Ru3OsSi4 (#166) by DFT-r2SCAN => unscreened plasma frequency ω_p from the r²SCAN functional 6.17 eV, r2SCAN square-wire resistivity ρ (w = 8 nm, T = 300 K) 23.4 micro-ohm cm, r2SCAN electron-phonon resistivity at 77 K in the Ziman approximation 0.62 micro-ohm cm, Drude mean free time of electrons at 300 K from the r2SCAN functional 29.6 fs, phonon-limited temperature coefficient of resistivity α (r2SCAN, 300 K) 0.381 % per K, ρ_max/ρ_min over crystal directions in r2SCAN 1.05
Ta2NiAs (#11) by DFT-r2SCAN => unscreened plasma frequency ω_p from the r²SCAN functional 3.46 eV, r2SCAN square-wire resistivity ρ (w = 8 nm, T = 300 K) 44.3 micro-ohm cm, r2SCAN electron-phonon resistivity at 77 K in the Ziman approximation 6.50 micro-ohm cm, Drude mean free time of electrons at 300 K from the r2SCAN functional 10.5 fs, phonon-limited temperature coefficient of resistivity α (r2SCAN, 300 K) 0.359 % per K, resistivity anisotropy ρ_max/ρ_min 2.00
TiWB3 (#63), spin-orbit: if heavy by the bands' velocities (r²SCAN, with PBEsol's spin-orbit correction) => unscreened plasma frequency ω_p from the r²SCAN functional 4.75 eV